DFT results

AmAuKSe3 [Cmcm, No. 63] | r2SCAN+rVV10 | total magnetic moment 0.00 μB/formula unit
Sc4TlKTe8 [C2/m, No. 12] | PBEsol | total magnetic moment 0.00 μB/formula unit
Am2CuKS4 [Cmcm, No. 63] | r2SCAN | total magnetic moment 12.0 μB/formula unit
AuGeAs [C2, No. 5] | r2SCAN | total magnetic moment 0.00 μB/formula unit
MnCoLa2O6 [C2/m, No. 12] | PBE | total magnetic moment 6.0 μB/formula unit
Sn2SiSe4 [P212121, No. 19] | r2SCAN+rVV10 | total magnetic moment 0.00 μB/formula unit
Al2CaSi2 [P-3m1, No. 164] | r2SCAN | total magnetic moment 0.00 μB/formula unit
In2Cu2SeS3 [C2, No. 5] | HSE06 | total magnetic moment 0.00 μB/formula unit
MnRb2CsO4 [I-4, No. 82] | HLE17 (remark: another spin order may be lower) | total magnetic moment 2.00 μB/formula unit
Fe4O4(AsO4)3 [P-43m] | r2SCAN+U | total magnetic moment 0.00 μB/formula unit
TlKBr2 [Amm2, No. 38] | r2SCAN+rVV10 | total magnetic moment 0.00 μB/formula unit
Nb3B4 [Immm, No. 71] | r2SCAN | total magnetic moment 0.00 μB/formula unit
CsNO2 [P21/c, No. 14] | r2SCAN+rVV10 | total magnetic moment 0.00 μB/formula unit
Ga3CuNd [I4mm, No. 107] | WC (remark: other calculations of this phase find no net moment) | total magnetic moment 3.40 μB/formula unit
Rh3Ce [Pm-3m, No. 221] | optB88-vdW | total magnetic moment 0.00 μB/formula unit
MoSc2 [P4/nmm, No. 129] | r2SCAN (remark: the magnetic order is undecided) | total magnetic moment 0.62 μB/formula unit
AgTe5 [Cmcm] | r2SCAN | total magnetic moment 0.00 μB/formula unit
Cs4HfTiAs4 [I222] | r2SCAN+rVV10 | total magnetic moment 0.00 μB/formula unit
Ti2Bi2O7 [P41212, No. 92] | r2SCAN | total magnetic moment 0.00 μB/formula unit
AlNb3O6 [R-3] | r2SCAN | total magnetic moment 0.00 μB/formula unit
Ti7ZrCa32N32 [P1, No. 1] | r2SCANh | total magnetic moment 0.00 μB/formula unit
Ni4V4NbP4 [I4/m, No. 87] | r2SCAN (remark: the magnetic order is undecided) | total magnetic moment 0.00 μB/formula unit
NOF3 [Pa-3] | r2SCAN | total magnetic moment 0.00 μB/formula unit
Zr3Ge2As [I-4m2, No. 119] | r2SCAN | total magnetic moment 0.00 μB/formula unit